Simulation summary

HgS (P63mc) | PET-OMAD-S (machine-learned potential) | volume of the conventional unit cell 202.5 Å³ | number of atoms in the cell 8
TaReSn2S8 (Pmm2) | DFT (LDA) (remark: doubtful: it relaxed to a cell whose proportions differ from the given one's by over 8%) | volume of the conventional unit cell 235.9 Å³ | number of formula units Z 1
rock salt lutetium monosulfide | PBE+D3(BJ) | volume of the conventional unit cell (Z = 4) 150.3 Å³ | volume per atom 18.79 Å³
InAlNSb (P3m1) | DFT-PBEsol | volume of the conventional unit cell (Z = 1) 85.20 Å³
Ni2FeS3 (P-62m) | DFT-r2SCAN | volume of the conventional unit cell 517.7 Å³ | number of atoms in the cell 36
Ga4GeSiS4 (R3m) | r²SCAN+D4 | volume of the conventional unit cell (hexagonal axes) 651.9 Å³ | number of atoms in the cell 30
Cs<sub>2</sub>LiSbS<sub>4</sub> (Fddd) | DFT-PBE | volume of the conventional unit cell (Z = 8) 2226 Å³
potassium indium bromide (K<sub>3</sub>In<sub>2</sub>Br<sub>5</sub>) (I4/mmm) | PET-OMat-S (machine-learned potential) | volume of the conventional unit cell 752.0 Å³ | number of atoms in the cell 20
sodium indium niobium oxide (Na<sub>2</sub>InNbO<sub>4</sub>) (I-42m) | GAM (remark: doubtful: it relaxed to a cell whose proportions differ from the given one's by over 8%) | volume of the conventional unit cell (Z = 2) 290.0 Å³
zirconium monosilicide (ZrSi) (Cmmm) | DFT-r2SCAN | volume of the conventional unit cell (Z = 2) 73.14 Å³
Mg<sub>2</sub>Y<sub>2</sub>Rh<sub>4</sub>SnSi<sub>3</sub> (C2/m) | DFT-PBEsol | volume of the conventional unit cell (48 atoms) 827.6 Å³ | volume per atom 17.24 Å³
InAuAl2P4 (Pmm2) | GFN1-xTB (tight binding) | volume of the conventional unit cell (Z = 1) 180.6 Å³
Hf2ZrGa3Al6 (Fmmm) | MS-B86bl | volume of the conventional unit cell (48 atoms) 830.9 Å³ | volume per atom 17.31 Å³
STe<sub>2</sub> (Fmm2) | rev-vdW-DF2 | volume of the conventional unit cell (12 atoms) 365.9 Å³ | volume per atom 30.49 Å³
Li2HgSnS2Se2 (Fmm2) | DFT (LDA) | volume of the conventional unit cell 739.1 Å³ | number of formula units Z 4
Li4ICl3 (Pm-3m) | PET-OMAD-S (machine-learned potential) | volume of the conventional unit cell (8 atoms) 152.7 Å³